Computed values

Q: What does r2SCAN give for YNi3AlB [P6/mmm]?
A: The mean Bader charge (Y) is 1.67 e, the mean Bader charge (Ni) is -0.90 e, the mean Bader charge (Al) is 1.40 e and the mean Bader charge (B) is -0.35 e.